Computed values

Q: What does DFT-r2SCAN give for Ca2CdBi2 [Pm, No. 6]?
A: The cell volume is 1407 Å³ and the number of atoms in the cell is 45.

Q: What does optB88-vdW give for TaVCSi [P-3m1, No. 164]?
A: The cell volume (8 atoms) is 101.6 Å³.

Q: What does DFT-PBE give for CO2 [C2/c, No. 15]?
A: The cell volume (24 atoms) is 191.0 Å³.

Q: What does WC give for double perovskite Cs2AgInBr6 [Fm-3m, No. 225]?
A: The cell volume (40 atoms) is 1316 Å³.

Q: What does AM05 give for Ti2TaGe6 [C222, No. 21]?
A: The cell volume (Z = 2) is 280.1 Å³ and the volume per atom is 15.56 Å³.

Task: estimate the MACE-MPA-0 (machine-learned potential) result for PdZn5 [Amm2, No. 38].
Answer: cell volume 176.0 Å³ and number of formula units Z 2

Task: estimate the DFT-r2SCAN result for Ra5SrO6 [C2/m].
Answer: cell volume (24 atoms) 537.4 Å³

Q: What does DFT-HSE06 give for AgGeSiAs2P [P1, No. 1]?
A: The cell volume (6 atoms) is 131.7 Å³.

Q: What does r²SCAN+rVV10 give for Y7SbS5 [Cmcm, No. 63]?
A: The cell volume (Z = 4) is 1185 Å³.

Q: What does DFT-HSE06 give for Mg6GeO8 [Cmmm]?
A: The cell volume (90 atoms) is 878.4 Å³.

Task: estimate the DFT-r2SCAN result for Al2B4As3PSb2 [Cm, No. 8].
Answer: cell volume 429.6 Å³, number of formula units Z 2 and volume per atom 17.90 Å³

Task: estimate the DFT-PBEsol result for TiMnIrRu [P4/nmm, No. 129].
Answer: cell volume 110.6 Å³, number of formula units Z 2 and volume per atom 13.82 Å³

Q: What does optPBE-vdW give for Fe3MgSn2 [P6/mmm, No. 191]?
A: The cell volume (6 atoms) is 107.3 Å³ and the volume per atom is 17.88 Å³.

Q: What does DFT-HSE06 give for LaScSeS2 [Pnma, No. 62]?
A: The cell volume is 480.0 Å³, the number of atoms in the cell is 20 and the volume per atom is 24.00 Å³.

Q: What does DFT-PBE give for Cs2CaBi3 [P6_3/mmc, No. 194]?
A: The cell volume is 497.9 Å³ and the number of atoms in the cell is 12.

Task: estimate the DFT-r2SCAN result for ordered Y2Ge0.5Si1.5O7 [Pm, No. 6].
Answer: cell volume (22 atoms) 287.1 Å³

Task: estimate the DFT (LDA) result for AuSnBi [R-3m, No. 166] (remark: doubtful: it relaxed to a cell whose proportions differ from the given one's by over 8%).
Answer: cell volume (hexagonal axes) 469.1 Å³ and number of formula units Z 6

Q: What does DFT-r2SCAN give for MoReB [Ima2, No. 46]?
A: The cell volume is 141.4 Å³ and the number of formula units Z is 4.

Task: estimate the DFT-r2SCAN result for CaPd2As2 [I4/mmm, No. 139].
Answer: cell volume (10 atoms) 189.3 Å³

Task: estimate the DFT-HSE06 result for Na2MnSnSe4 [I-4, No. 82] (remark: doubtful: it relaxed to a cell whose proportions differ from the given one's by over 8%).
Answer: cell volume 477.8 Å³ and number of atoms in the cell 16

Q: What does PET-OMat-S (machine-learned potential) give for HfNiGe2 [P21/m]?
A: The cell volume (8 atoms) is 128.2 Å³.

Q: What does DFT-PBEsol give for Mg2AuAl3 [P6_3/mmc, No. 194]?
A: The cell volume is 212.6 Å³, the number of formula units Z is 2 and the volume per atom is 17.72 Å³.

Task: estimate the HSE06+D3 result for Ta2NbSe6H3 [Cm].
Answer: cell volume 402.3 Å³, number of formula units Z 2 and volume per atom 16.76 Å³

Q: What does DFT-r2SCAN give for Ni5Se8 [F-43m, No. 216]?
A: The cell volume is 967.7 Å³ and the number of formula units Z is 4.

Q: What does r²SCAN+rVV10 give for KTi3Cl6 [C2/m]?
A: The cell volume is 465.6 Å³ and the number of formula units Z is 2.

Task: estimate the PET-MAD-S 1.6 (machine-learned potential) result for Zr3ZnN2 [P63/mmc].
Answer: cell volume 176.6 Å³ and number of formula units Z 2

Task: estimate the DFT-PBE result for Tl3NbSe4 [I-43m].
Answer: cell volume 520.1 Å³ and number of atoms in the cell 16

Task: estimate the DFT-PBE result for MnAgAl2 [P4/mmm, No. 123].
Answer: cell volume (Z = 1) 59.38 Å³

Q: What does SevenNet-l3i5 (machine-learned potential) give for HfTiO4 [P21/c]?
A: The cell volume is 140.1 Å³ and the number of atoms in the cell is 12.

Task: estimate the PBE+D3(BJ) result for RuBr3 [P63/mcm].
Answer: cell volume (8 atoms) 207.6 Å³ and volume per atom 25.95 Å³

Q: What does DFT-r2SCAN give for CsRbSnF6 [P312, No. 149]?
A: The cell volume is 209.2 Å³, the number of atoms in the cell is 9 and the volume per atom is 23.25 Å³.

Q: What does mBEEF give for W2N [Pmmn]?
A: The cell volume (6 atoms) is 70.95 Å³.